Computed values

Compound & Symmetry & Functional & Result \\
\hline
rhombohedral Mg3Zr2Pt2 & R-3m & r2SCAN & resistivity times mean free path along worst axis 32.1 ×10⁻¹⁶ Ω m² \\
tetragonal Hf4IrAs & P4/mcc & r2SCAN & resistivity times mean free path along worst axis 28.6 ×10⁻¹⁶ Ω m² \\
NaAgSbBr6 & P312 & r²SCAN+rVV10 & resistivity times mean free path along worst axis 83.1 ×10⁻¹⁶ Ω m²; spin polarisation of current -24 % \\
tetragonal Sc4FeRu & P4/mmm & r2SCAN & resistivity times mean free path along worst axis 59.5 ×10⁻¹⁶ Ω m² \\
NbZn16 & Cmcm & r2SCAN & resistivity times mean free path along worst axis 36.3 ×10⁻¹⁶ Ω m² \\
tetragonal ZrCu2Ge2 & I4/mmm & r2SCAN & resistivity times mean free path along worst axis 19.3 ×10⁻¹⁶ Ω m² \\
monoclinic PtSc6Se5 & C2/m & r2SCAN & resistivity times mean free path along worst axis 75.5 ×10⁻¹⁶ Ω m² \\
orthorhombic MoPt2Cu & Pmmm & r2SCAN & resistivity times mean free path along worst axis 19.2 ×10⁻¹⁶ Ω m² \\
orthorhombic YTiFe10 & Pmmm & r2SCAN & resistivity times mean free path along worst axis 18.7 ×10⁻¹⁶ Ω m²; spin polarisation of current 49 % \\
tetragonal Sc4NbRh5 & P4/mmm & r2SCAN & resistivity times mean free path along worst axis 15.2 ×10⁻¹⁶ Ω m² \\
tetragonal Sr2MgPd4Ga3 & P-4m2 & r2SCAN & resistivity times mean free path along worst axis 19.3 ×10⁻¹⁶ Ω m² \\
rhombohedral Mg3Ga2 & R-3c & r2SCAN & resistivity times mean free path along worst axis 16.4 ×10⁻¹⁶ Ω m² \\
Ti2Nb6Rh & C2/m & r2SCAN & resistivity times mean free path along worst axis 11.5 ×10⁻¹⁶ Ω m² \\
Nb3SiTe6 & Pnma & r²SCAN+rVV10 & resistivity times mean free path along worst axis 107 ×10⁻¹⁶ Ω m²; spin polarisation of current 10 % \\
orthorhombic Sc5ZrIn2 & Pbam & r2SCAN & resistivity times mean free path along worst axis 32.4 ×10⁻¹⁶ Ω m²; spin polarisation of current -14 % \\
EuNiGe2 & Cmcm & r2SCAN & resistivity times mean free path along worst axis 27.4 ×10⁻¹⁶ Ω m² \\
hexagonal Mn3Sn2Ge & P6/mmm & r2SCAN & resistivity times mean free path along worst axis 21.6 ×10⁻¹⁶ Ω m²; spin polarisation of current 24 % \\
trigonal ordered LaPt2Ga0.5Al0.5 & P-3m1 & r2SCAN & resistivity times mean free path along worst axis 19.8 ×10⁻¹⁶ Ω m² \\
orthorhombic Ba2SiS & Cmcm & r²SCAN+rVV10 & resistivity times mean free path along worst axis 623 ×10⁻¹⁶ Ω m² \\
orthorhombic Mg4Ni & Ibam & r2SCAN & resistivity times mean free path along worst axis 21.1 ×10⁻¹⁶ Ω m² \\
Ti6O & Cmmm & r2SCAN & resistivity times mean free path along worst axis 38.1 ×10⁻¹⁶ Ω m² \\
monoclinic Pd3Pt4In2 & C2/m & r2SCAN & resistivity times mean free path along worst axis 14.1 ×10⁻¹⁶ Ω m² \\
tetragonal CaZr2Ir3 & P4/mmm & r2SCAN & resistivity times mean free path along worst axis 20.3 ×10⁻¹⁶ Ω m² \\
tetragonal MgTiZn6 & P4/mmm & r2SCAN & resistivity times mean free path along worst axis 11.2 ×10⁻¹⁶ Ω m² \\